Simulation summary

RbPbSbBr<sub>5</sub>Cl (P1) | r2SCAN | cell volume V (Z = 1): 359.9 Å³
SiGe (Cm) | LDA | cell volume V: 350.9 Å³ | number of formula units Z: 8
Ga<sub>4</sub>Te<sub>2</sub>SeS (P3m1) | PET-OMat-S+D3(BJ) (machine-learned potential) | cell volume V: 211.5 Å³ | number of formula units Z: 1
MoSeTe (R3m) | PET-OMAD-S+D3(BJ) (machine-learned potential) | cell volume V (hexagonal axes): 185.5 Å³ | number of atoms in the cell: 9
gallium niobate (C2/m) | r2SCAN+rVV10 | cell volume V (24 atoms): 296.8 Å³ | volume per atom: 12.37 Å³
La<sub>2</sub>TiVO<sub>6</sub> (P4/mmm) | PBE | cell volume V: 121.8 Å³ | number of atoms in the cell: 10
CaMg<sub>2</sub>Sb<sub>2</sub> (P-3m1) | PBE+D3(BJ) | cell volume V: 136.6 Å³ | number of formula units Z: 1
RuPd<sub>3</sub>Al<sub>4</sub> (Im-3m) | PBEsol | cell volume V (Z = 2): 220.5 Å³
quartz (silica) (P3<sub>2</sub>21) | MACE-MPA-0 (machine-learned potential) | cell volume V (9 atoms): 120.3 Å³ | volume per atom: 13.37 Å³
BaLaSiGe (Cmc2<sub>1</sub>) | MACE-MPA-0 (machine-learned potential) | cell volume V: 471.4 Å³ | number of formula units Z: 4
CuGaIBr<sub>3</sub> (Cm) | vdW-DF-cx | cell volume V: 321.9 Å³ | number of atoms in the cell: 12
Li<sub>2</sub>In<sub>2</sub>GeSe<sub>6</sub> (Cc) | r2SCAN+rVV10 | cell volume V: 1134 Å³ | number of formula units Z: 4
SnGe2SiSe4S4 (P2) | PET-OMat-S (machine-learned potential) | cell volume V: 341.6 Å³ | number of formula units Z: 1
diamond cubic silicon (Fd-3m) | PBE | cell volume V (8 atoms): 163.5 Å³ | volume per atom: 20.44 Å³
SrSb<sub>2</sub>Sc<sub>2</sub>O<sub>7</sub> (R32) | PBEsol | cell volume V (hexagonal axes): 654.6 Å³ | number of formula units Z: 3
TiMnFe<sub>4</sub> (F-43m) | r2SCAN | cell volume V: 309.1 Å³ | number of atoms in the cell: 24 | volume per atom: 12.88 Å³
Ca<sub>4</sub>Fe<sub>14</sub>O<sub>25</sub> (R32) | r2SCAN+U | cell volume V (hexagonal axes, 129 atoms): 1490 Å³
Sr<sub>2</sub>ZrNbO<sub>6</sub> (P4/mmm) | PBE | cell volume V: 139.7 Å³ | number of formula units Z: 1
Li<sub>2</sub>ScYSe<sub>4</sub> (P2/m) | PET-MAD-S 1.6 (machine-learned potential) | cell volume V: 174.8 Å³ | number of formula units Z: 1 | volume per atom: 21.85 Å³
ZrTiVN (P-6m2) | vdW-DF2 | cell volume V (8 atoms): 121.5 Å³ | volume per atom: 15.19 Å³
BP (R3m) | HSE06 | cell volume V (hexagonal axes, Z = 12): 277.7 Å³
Pt<sub>5</sub>PbGe (P4/mmm) | PET-OMAD-S (machine-learned potential) | cell volume V: 116.3 Å³ | number of atoms in the cell: 7 | volume per atom: 16.62 Å³
aluminum oxychloride (Pmmn) | HSE06+D3(BJ) | cell volume V (6 atoms): 86.69 Å³
Ga<sub>3</sub>AlNAs<sub>3</sub> (Pmm2) | PBEsol | cell volume V (8 atoms): 154.9 Å³